- IrTaSi (space group Pnma): PBEsol cell volume (Z = 4) 174.5 Å³, volume per atom 14.54 Å³
- VTiC₂ (space group R3̄m): r2SCAN unit cell volume (hexagonal axes, 12 atoms) 113.6 Å³, volume per atom 9.466 Å³
- Cu2Hg2SiSe5 (space group P-3m1): r2SCAN+rVV10 unit cell volume (Z = 1) 211.1 Å³, volume per atom 21.11 Å³
- MgCdGeSe4 (space group Pnma): r2SCAN unit cell volume (28 atoms) 701.1 Å³
- RbCdCl3 (space group P63/mmc): r2SCAN cell volume V (Z = 2) 291.6 Å³, volume per atom 29.16 Å³
- PtNi (space group R3̄m): PBEsol unit cell volume (hexagonal axes, Z = 3) 77.99 Å³, volume per atom 13.00 Å³
- MnMgF₄ (space group C2/c): r2SCAN+rVV10 unit cell volume (Z = 4) 269.4 Å³, volume per atom 11.23 Å³
- Al₂LaN₃ (space group P3̄m1): PBEsol unit cell volume (Z = 1) 66.46 Å³